r²SCAN shifted to the HSE06 gap run on Sr2SnO2Se2 (C2/m) finished: index of refraction at 589 nm approximately perpendicular to the bc-plane = 2.22, refractive index n for 589 nm light polarised at 10° to the c axis = 2.47, refractive index at 589 nm for light polarized along b = 2.55
DFT (PBEsol) run on RuIrCo4 (010) surface (Amm2), film thickness 7.8 Å finished: magnetization M = 1.2 μB per atom
DD-RSH-CAM run on LaSiBO5 (P31), silicon-on-boron antisite finished: (+1/-1) level relative to the valence band maximum = 6.61 eV, (+1/-1) level's depth below the conduction band minimum = 2.56 eV
r²SCAN+rVV10 with HSE06 band edges run on cubic ZnSe(110)/orthorhombic MoO3(100) heterojunction finished: band offset VBM(ZnSe) − VBM(MoO3) = 2.63 eV, band offset CBM(ZnSe) − CBM(MoO3) = 1.76 eV
r2SCAN meta-GGA run on La2CoSi3 (P6/mmm) finished: closest Co–Si contact distance = 2.29 angstrom, closest La–Si contact distance = 3.20 angstrom
r2SCAN meta-GGA run on Ca2La2Pt3 (R-3m) finished: unscreened intraband plasma energy = 3.59 eV, minimum principal-axis bare plasma energy ħω_p,min = 3.09 eV, energy of the lowest-lying plasmon = 10.98 eV, plasmonic quality factor −ε1/ε2 at 633 nm = 0.13, solar absorptivity of the opaque material = 47 %, luminous transmittance of a 10 nm thick film = 42 %
HSE06 hybrid DFT run on Cs2Rb2BeP2 (R-3m) finished: heat of formation = -0.4 eV/atom
PET-OMAD-S (machine-learned potential) run on Lu3TeSe2H3 (R32) finished: bulk modulus B0 = 82 GPa
r2SCAN meta-GGA run on Sc3C2Sb (P63/mmc) finished: unscreened plasma frequency = 4.48 eV, rms Fermi velocity ⟨v_F²⟩^(1/2) = 4.57 ×10⁵ m/s, ρλ = 19.0 ×10⁻¹⁶ Ω m², ħω_p,min = 0.60 eV, ωp,max = 5.47 eV, product of bulk resistivity and mean free path (ρ0λ) along the optimal axis = 13.0 ×10⁻¹⁶ Ω m²
r2SCAN meta-GGA run on Y3Mg2Au3Cd (Amm2) finished: ε1 at 633 nm = -5.7, ε2 at 633 nm = 21
r²SCAN + spin-orbit coupling run on ScHBrCl (P63mc) finished: energy separation of the spin-split valence bands = 72 meV, linear-in-k valence-band spin-splitting parameter = 0.45 eV Å, conduction band spin-splitting energy = 13 meV
r2SCAN meta-GGA run on Cr2Pt3 (I4/mmm), on the lattice of V2Pt3 (remark: doubtful) finished: frequency of the lowest Γ-point optical mode (negative values denote imaginary frequencies) = 60.95 cm⁻¹